First-principles data

orthorhombic CaAg<sub>2</sub> in Imma
functional: DFT (r2SCAN)
plasma frequency anisotropy ω<sub>p</sub>,mid/ω<sub>p</sub>,max along the principal axes: 0.85
solar-weighted absorptance of a planar surface: 28 %
plasmonic quality factor −ε<sub>1</sub>/ε<sub>2</sub> at 1064 nm: 0.84
reflectance (1064 nm): 73 %
polarization-dependent reflectance difference (1064 nm): 8 points